First-principles data

With PBE, we obtain for filled skutterudite CeFe4P12 in Im-3 an elastic stiffness constant C33 of 350 GPa, an elastic stiffness constant C44 of 127 GPa and an elastic stiffness constant C66 of 127 GPa.
With OFR2, we obtain for the point defect Ni_Ga in wurtzite gallium arsenide in P6₃mc (1 in 18) (remark: doubtful: it includes the strain energy of another functional's geometry) a substitution energy E_sub of 1.51 eV.
With r2SCAN+rVV10, we obtain for C₂₂H₁₆Cd₂N₆O₈ in P-1 a theoretical direct gap Eg^dir of 2.20 eV.
Calculations on AlTiSc₂O in P4/mmm with TM yield a volume of 15.7 Å^3/atom.
Calculations on KHf4N5 in R-3m with PBEsol yield a modulus of rigidity of 106 GPa and a modulus of elasticity of 266 GPa.
Calculations on PuNd₃N₄ in P2/c with r2SCAN yield a magnitude of the Pu spin magnetic moment with spin-orbit coupling, excluding 4f moments of 3.79 Bohr magnetons.
With r2SCANh, we obtain for spinel zinc chromite a theoretical direct gap Eg^dir of 4.04 eV.
With r2SCAN, we obtain for RhRu₃Ca₂Si₄ in P-4m2 an occupation n_4d per Ru atom of 7.7, a centroid of the occupied Ru 4d PDOS (EF = 0) of -2.49 eV, an occupation n_4d per Rh atom of 8.5, a centroid of the occupied Rh 4d PDOS (EF = 0) of -3.23 eV, an occupation n_3p per Si atom of 2.9 and a centroid of the occupied Si 3p PDOS (EF = 0) of -3.56 eV.
With r2SCAN+U, we obtain for Ca2Fe2O5 in Pnma a NN Fe–O separation of 1.85 Å and a NN Ca–O separation of 2.32 Å.
Calculations on Zn₂NaKP₂ in P-3m1 with PBEsol yield a theoretical bandgap of 1.02 eV.
With r2SCAN, we obtain for Ta₂InS₄ in Imm2 an elastic constant C11 of 165 GPa, an elastic constant C12 of 12.4 GPa, an elastic constant C13 of 46.1 GPa, an elastic constant C22 of 72.8 GPa, an elastic constant C23 of 10.6 GPa and an elastic constant C33 of 163 GPa.
Calculations on Zn₂Ir₂SrB in P4/mmm with r2SCAN yield an optical absorption per unit volume of a small spherical particle in water between 400 and 700 nm of 14 μm²/μm³ and an optical absorption per unit volume of a small spherical particle in water between 700 and 1350 nm of 6.8 μm²/μm³.
With HSE06, we obtain for C10H11MnO3 in P21/m a theoretical bandgap of 5.00 eV.
Calculations on AuAgK₂Te₂ in P-6m2 with HSE06 (remark: without LO-TO splitting) yield a highest phonon wavenumber at q = 0 (without LO–TO splitting) of 146 cm^-1.
Calculations on CdBeSe₂ in P-4m2 with r2SCAN yield a minimum optical phonon frequency ω_min at the Γ point (imaginary modes negative) of 78.62 cm^-1, a mean high-frequency relative permittivity of 6.138, a polarization-averaged long-wavelength refractive index of 2.478 and a double refraction (ne − no) of 0.074.
With HSE06, we obtain for InHgBa₂ in Fm-3m a density of states within about 0.2 eV of the Fermi energy of 0.776 states/eV per atom and an average vF of 4.665 10⁵ m/s.